With r²SCAN, we obtain for LiNpHfS4 (space group Imma) a magnetic moment per atom of 0.57 μB/atom.

With r²SCAN, we obtain for rhombohedral ordered BeTe0.5Se0.5 (space group #160) a magnetic moment per atom of 0.00 μB/atom.

Calculations on rhombohedral YScBiTe (space group #160) with r2SCAN+rVV10 yield a magnetic moment per atom of 0.18 μB/atom.

With r2SCAN+U, we obtain for monoclinic Ba2PuO2(PO4)2 (space group #12) a magnetic moment per atom of 0.13 μB/atom.